Cu2HfSi (Cmcm) | r2SCAN | DOS at E_F: 0.30 per eV per atom
FeRuP (#129) | r2SCAN | DOS at E_F: 0.30 per eV per atom
Mg2MnB6 (#55) | r2SCAN | DOS at E_F: 0.095 per eV per atom
Sc2CuGa3 (#25) | r2SCAN | DOS at E_F: 0.58 per eV per atom
Ti2Zn2GaAl (#187) | r2SCAN | DOS at E_F: 0.35 per eV per atom
Ti5NbRu4 (#123) | r2SCAN | DOS at E_F: 0.49 per eV per atom
Ni5RhPt4 (#123) | r2SCAN | DOS at E_F: 0.96 per eV per atom
Ti6PdSe2 (#189) | r2SCAN | DOS at E_F: 0.48 per eV per atom
La2Pt4In3Sn (P-4m2) | r2SCAN | DOS at E_F: 0.55 per eV per atom
Ag6Al (#139) | r2SCAN | DOS at E_F: 0.27 per eV per atom
LaY4Sc (#12) | r2SCAN | DOS at E_F: 1.17 per eV per atom
SrCa3Ni2 (C2/m) | r2SCAN+rVV10 | DOS at E_F: 0.63 per eV per atom
Nb14WMo (Cmmm) | r2SCAN | DOS at E_F: 1.20 per eV per atom
Rh2Zn5Ga (#55) | r2SCAN | DOS at E_F: 0.37 per eV per atom
ZrTi2Co9 (#166) | r2SCAN | DOS at E_F: 1.04 per eV per atom
NbMnAs2 (#62) | r2SCAN | DOS at E_F: 0.26 per eV per atom
Pd8CuTe2 (#71) | r2SCAN | DOS at E_F: 0.38 per eV per atom
Zn5Ga7 (#12) | r2SCAN | DOS at E_F: 0.32 per eV per atom
Zr3As2P (#71) | r2SCAN | DOS at E_F: 0.47 per eV per atom
CaAu2Zn10 (Fmmm) | r2SCAN | DOS at E_F: 0.33 per eV per atom
CuNiZrTe3 (C2/m) | r2SCAN | DOS at E_F: 0.41 per eV per atom
Hf2NbMn9 (#166) | r2SCAN | DOS at E_F: 0.72 per eV per atom
NbV2Rh3 (#123) | r2SCAN | DOS at E_F: 0.73 per eV per atom
NbPd4Pt4 (#139) | r2SCAN | DOS at E_F: 0.95 per eV per atom